{"formula": "ordered CdSi0.5Ge0.5O3", "sg": "R3", "xc": "r2SCAN meta-GGA", "E_mix (ref. CdSiO3 and CdGeO3, both R-3) [meV per atom]": 5.236}
{"formula": "NpSe4Cl6", "sg": "P-1", "xc": "r²SCAN+rVV10", "ΔEf [eV per atom]": -1.13}
{"formula": "C8H17Cl4N3O4Sn", "sg": "Ima2", "xc": "r²SCAN+rVV10", "average volume of nitrogen atoms by Bader partitioning [Å3]": 11.0, "average volume of hydrogen atoms by Bader partitioning [Å3]": 5.1, "average volume of tin atoms by Bader partitioning [Å3]": 11.6, "average volume of carbon atoms by Bader partitioning [Å3]": 7.3, "average volume of oxygen atoms by Bader partitioning [Å3]": 16.6, "average volume of chlorine atoms by Bader partitioning [Å3]": 35.6}
{"formula": "TaNb6Sb", "sg": "Amm2", "xc": "r2SCAN meta-GGA", "interband ε2 at 3 eV": 19, "interband ε2 at 5 eV": 16}
{"formula": "red lead (Pb3O4)", "xc": "r²SCAN + spin-orbit coupling", "thermoelectric power of the undoped crystal parallel to the a axis at 900 K [μV/K]": -608, "intrinsic Seebeck coefficient along the c axis at 900 K [μV/K]": -511}
{"formula": "Ca3Pt3Tl2Pb", "sg": "Amm2", "xc": "r2SCAN meta-GGA", "Pb 6s orbital occupancy per atom": 1.7, "centre of gravity of the occupied Pb 6s states with respect to the Fermi energy [eV]": -8.86, "Pb 6p orbital occupancy per atom": 2.9, "centre of gravity of the occupied Pb 6p states with respect to the Fermi energy [eV]": -2.88}
{"formula": "LaIr3B2", "sg": "P6/mmm", "xc": "PBEsol + spin-orbit coupling", "a-axis plasma energy [eV]": 3.2, "plasma energy along the c axis [eV]": 5.2}
{"formula": "K5NaI6", "sg": "C2/m", "xc": "r²SCAN+rVV10", "effective mass of electrons [mₑ]": 0.34}
{"formula": "GaSiS3", "sg": "P-31m", "case": "positive charge carriers (holes)", "xc": "HSE06 + spin-orbit coupling", "300 K Seebeck coefficient when doped to 1e+18 carriers per cubic centimeter [μV/K]": 678, "300 K Seebeck coefficient when doped to 1e+19 carriers per cubic centimeter [μV/K]": 480, "300 K Seebeck coefficient when doped to 1e+20 carriers per cubic centimeter [μV/K]": 281, "300 K Seebeck coefficient when doped to 1e+21 carriers per cubic centimeter [μV/K]": 87}
{"formula": "MnZrO3", "sg": "R3c", "xc": "r²SCAN+U", "highest lattice vibrational frequency [1/cm]": 735, "average phonon frequency [1/cm]": 323, "θD (from mean phonon frequency) [K]": 620, "largest phonon band gap [1/cm]": 113, "zero-point vibrational energy (ZPVE) [meV per atom]": 60.1, "constant-volume specific heat capacity at 298 K [J/(g K)]": 0.515}
{"formula": "TiSiC2", "sg": "P63mc", "xc": "HSE03", "calculated minimum direct band gap [eV]": 1.818}
{"formula": "TiNb3O2Cl7", "sg": "C2/c", "xc": "r²SCAN+U shifted to the HSE06 gap", "refractive index n (λ → ∞)": 2.29, "electronic contribution to the dielectric constant": 5.26, "real part of the complex refractive index at 589 nm": 2.45, "double refraction at long wavelengths": 0.085, "Δn at 589 nm": 0.169, "optical absorption edge at 1 μm⁻¹ (direct transitions only) [eV]": 1.94}